Computed values

At the PBEsol with spin–orbit coupling level, Ir4Ca3Si4 in I-43m shows a resistivity temperature coefficient α at room temperature of 0.38 % per K, a volume resistivity at 77 K of 21 μΩ-cm, an electrical resistivity ρ at room temperature of a 8 nm wire oriented along the most favourable of the three axes of 190 μΩ-cm, a current-weighted electron mean free path at room temperature of 3.5 nm, a Drude lifetime τ_D at room temperature of 9.0 fs and an electronic thermal conductivity from the Wiedemann–Franz law at room temperature of 5.1 W m⁻¹ K⁻¹.

At the r2SCAN level, Pd3Se2 in R32 shows a resistivity temperature coefficient α at room temperature of 0.36 % per K, a volume resistivity at 77 K of 4.3 μΩ-cm, an electrical resistivity ρ at room temperature of a 8 nm wire oriented along the most favourable of the three axes of 45 μΩ-cm, a current-weighted electron mean free path at room temperature of 9.1 nm, a Drude lifetime τ_D at room temperature of 16 fs and an electronic thermal conductivity from the Wiedemann–Franz law at room temperature of 28 W m⁻¹ K⁻¹.